compound & symmetry & system & method & atomic volume [Å³/atom] \\
\hline
Al$_{2}$Hf$_{5}$N$_{3}$ & R$\bar{3}$m, no. 166 & -0.5% strain applied along the [11$\bar{2}$0] axis & r2SCAN meta-GGA & 14.8 \\
C$_{6}$H$_{12}$Se$_{2}$ & P$\bar{1}$, no. 2 & pressure: 1 GPa & HSE06+D3 & 9.8 \\